Calculated properties

At the BEEF-vdW level, Zn3Al5 (R-3m) shows a conventional cell volume (hexagonal axes, 24 atoms) of 387.1 Å³ and a volume per atom of 16.13 Å³. At the GGA-PBEsol level, Cs3CdBr5 (I4/mcm) shows a conventional cell volume (Z = 4) of 1417 Å³ and a volume per atom of 39.36 Å³. At the TM level, Ti4CN (Cmmm) shows a conventional cell volume of 152.0 Å³ and a number of formula units Z of 2. According to N12, Cu2HgPbSeTe3 (Cm) has a conventional cell volume (Z = 2) of 470.4 Å³. According to PET-MAD-S 1.6 (machine-learned potential), ZnGeAs2 (P-4m2) has a conventional cell volume (4 atoms) of 90.49 Å³. According to LAK, GaBSb2 (P-4m2) has a conventional cell volume of 97.56 Å³, a number of formula units Z of 1 and a volume per atom of 24.39 Å³. At the B1WC level, LiInAs (P-3m1) shows a conventional cell volume of 133.3 Å³ and a number of formula units Z of 2. According to optPBE-vdW, AlGeSb (P-3m1) has a conventional cell volume of 173.6 Å³, a number of atoms in the cell of 6 and a volume per atom of 28.93 Å³.